Simulation summary

C9H14AgN5S3 in P63/m
functional: r2SCAN+rVV10
high-frequency edge of the phonon DOS: 3290 cm⁻¹
mean vibrational frequency: 1118 cm⁻¹
θ$_{D}$ (from mean phonon frequency): 2144 K
largest phonon band gap: 984 cm⁻¹
E$_{ZPE}$: 207.9 meV atom⁻¹
c$_{v}$ at 298 K: 0.815 J/g·K

FeTiO$_{3}$ in P1
functional: r2SCAN+U
high-frequency edge of the phonon DOS: 748 cm⁻¹
highest LO phonon frequency at Γ: 738 cm⁻¹
mean vibrational frequency: 362 cm⁻¹
θ$_{D}$ (from mean phonon frequency): 695 K
largest phonon band gap: 0 cm⁻¹
E$_{ZPE}$: 67.4 meV atom⁻¹

Cu$_{3}$ScS$_{3}$ in R$\bar{3}$
functional: r2SCAN meta-GGA
high-frequency edge of the phonon DOS: 355 cm⁻¹
highest LO phonon frequency at Γ: 340 cm⁻¹
mean vibrational frequency: 184 cm⁻¹
θ$_{D}$ (from mean phonon frequency): 353 K
largest phonon band gap: 31 cm⁻¹
E$_{ZPE}$: 34.3 meV atom⁻¹

SrYScTe4 in P2/m
functional: r2SCAN+rVV10
high-frequency edge of the phonon DOS: 242 cm⁻¹
highest LO phonon frequency at Γ: 242 cm⁻¹
mean vibrational frequency: 115 cm⁻¹
θ$_{D}$ (from mean phonon frequency): 221 K
largest phonon band gap: 0 cm⁻¹
E$_{ZPE}$: 21.4 meV atom⁻¹

Yb$_{2}$RuH$_{6}$ in Fm$\bar{3}$m
functional: r2SCAN meta-GGA
remark: may be too low, without LO-TO splitting
high-frequency edge of the phonon DOS: 1777 cm⁻¹

spinel CdSc$_{2}$Se$_{4}$
functional: r2SCAN+rVV10
high-frequency edge of the phonon DOS: 304 cm⁻¹
mean vibrational frequency: 153 cm⁻¹
θ$_{D}$ (from mean phonon frequency): 293 K
largest phonon band gap: 12 cm⁻¹
E$_{ZPE}$: 28.5 meV atom⁻¹
c$_{v}$ at 298 K: 0.319 J/g·K

NiRhAsO$_{6}$ in P$\bar{3}$1c
functional: r2SCAN+U
remark: may be too low, without LO-TO splitting
high-frequency edge of the phonon DOS: 711 cm⁻¹

Sc$_{6}$Ni$_{7}$Al$_{16}$ in Fm$\bar{3}$m
functional: r2SCAN meta-GGA
high-frequency edge of the phonon DOS: 397 cm⁻¹
mean vibrational frequency: 239 cm⁻¹
θ$_{D}$ (from mean phonon frequency): 459 K
largest phonon band gap: 18 cm⁻¹
E$_{ZPE}$: 44.5 meV atom⁻¹
c$_{v}$ at 298 K: 0.577 J/g·K

Ag2PdCr2S6 in C2/m
functional: r2SCAN meta-GGA
high-frequency edge of the phonon DOS: 393 cm⁻¹
highest LO phonon frequency at Γ: 393 cm⁻¹
mean vibrational frequency: 224 cm⁻¹
θ$_{D}$ (from mean phonon frequency): 431 K
largest phonon band gap: 0 cm⁻¹
E$_{ZPE}$: 41.7 meV atom⁻¹

PbSb$_{2}$O$_{6}$ in P$\bar{3}$1m
functional: r2SCAN meta-GGA
high-frequency edge of the phonon DOS: 674 cm⁻¹
highest LO phonon frequency at Γ: 674 cm⁻¹
mean vibrational frequency: 360 cm⁻¹
θ$_{D}$ (from mean phonon frequency): 691 K
largest phonon band gap: 96 cm⁻¹
E$_{ZPE}$: 67.0 meV atom⁻¹

NbO$_{2}$ in P$\bar{1}$
functional: r2SCAN meta-GGA
remark: may be too low, without LO-TO splitting
high-frequency edge of the phonon DOS: 720 cm⁻¹

MAX-phase V$_{2}$GaC
functional: r2SCAN meta-GGA
high-frequency edge of the phonon DOS: 715 cm⁻¹
mean vibrational frequency: 344 cm⁻¹
θ$_{D}$ (from mean phonon frequency): 659 K
largest phonon band gap: 269 cm⁻¹
E$_{ZPE}$: 63.9 meV atom⁻¹
c$_{v}$ at 298 K: 0.424 J/g·K